NiMgP (Pnma, no. 62) by DFT (r2SCAN) -> mean Bader effective charge QB of Mg 1.66 e, mean Bader effective charge QB of Ni -0.25 e, mean Bader effective charge QB of P -1.40 e